| Compound | Space group | Theory | Remark | Result |
|---|---|---|---|---|
| CeHf7O16 | P1 | r²SCAN | signs depend on the cell's orientation | ions' part of the Pockels coefficient (r32) -4.45 pm/V; ions' part of the Pockels coefficient (r31) -3.73 pm/V; ions' part of the Pockels coefficient (r61) 2.68 pm/V; ions' part of the Pockels coefficient (r12) 2.29 pm/V; ions' part of the Pockels coefficient (r62) 2.11 pm/V; ions' part of the Pockels coefficient (r43) -0.82 pm/V |
| BiSiF7 | P21 | r²SCAN | signs depend on the cell's orientation | ions' part of the Pockels coefficient (r22) -2.15 pm/V; ions' part of the Pockels coefficient (r12) -1.46 pm/V; ions' part of the Pockels coefficient (r61) -0.87 pm/V; ions' part of the Pockels coefficient (r43) -0.97 pm/V; ions' part of the Pockels coefficient (r32) -0.48 pm/V; ions' part of the Pockels coefficient (r63) -0.26 pm/V |
| SnGe2Si | I-42d | r²SCAN | signs depend on the cell's orientation | ions' part of the Pockels coefficient (r63) 0.14 pm/V; ions' part of the Pockels coefficient (r41) 0.40 pm/V |
| NaSrP | P-62m | r2SCAN and r2SCAN+rVV10 | signs depend on the cell's orientation | ions' part of the Pockels coefficient (r11) -1.27 pm/V |
| Li2Si2O5 | Ccc2 | r²SCAN | signs depend on the cell's orientation | ions' part of the Pockels coefficient (r33) -0.69 pm/V; ions' part of the Pockels coefficient (r13) 0.32 pm/V; ions' part of the Pockels coefficient (r51) 0.29 pm/V; ions' part of the Pockels coefficient (r42) 0.15 pm/V; ions' part of the Pockels coefficient (r23) 0.14 pm/V |